HSE run on Ta₂Se (space group P4/nmm, #129) finished: unit-cell volume (6 atoms) = 117.0 Å³, volume per atom = 19.50 Å³
r²SCAN run on WB₂O₆ (space group C2, #5) finished: cell volume V (18 atoms) = 221.0 Å³, volume per atom = 12.28 Å³
r²SCAN run on SiP₂O₇ (space group P-1, #2) finished: cell volume V (Z = 2) = 220.0 Å³
GGA-PBEsol run on CdPbP₂ (space group I-42d, #122) finished: cell volume (16 atoms) = 422.2 Å³
LDA run on NaCl-type AlP finished: unit-cell volume = 126.0 Å³, number of atoms in the cell = 8, volume per atom = 15.75 Å³
r²SCAN run on Sr2Mg12Ag5 (space group R-3m) finished: unit-cell volume (hexagonal axes, 57 atoms) = 1313 Å³
HSE run on NaGaO2 (space group Pna21) finished: cell volume V (Z = 4) = 211.7 Å³
MACE-MPA-0 (machine-learned potential) run on Ti4Al3C6 (space group P63/mmc) finished: unit-cell volume (26 atoms) = 279.7 Å³, volume per atom = 10.76 Å³
r²SCAN+rVV10 run on C₉H₁₈N₂O₃S (space group P2₁, #4) finished: conventional cell volume = 520.7 Å³, number of formula units Z = 2
GGA-PBEsol run on MgCdS₂O₈ (space group Amm2, #38) finished: cell volume = 283.7 Å³, number of formula units Z = 2, volume per atom = 11.82 Å³
PET-OMAD-S (machine-learned potential) run on LiOsO₃ (space group R-3c, #167) finished: conventional cell volume (hexagonal axes) = 291.9 Å³, number of atoms in the cell = 30
LDA run on CdSn₃S₄ (space group P4mm, #99) finished: unit-cell volume (8 atoms) = 184.3 Å³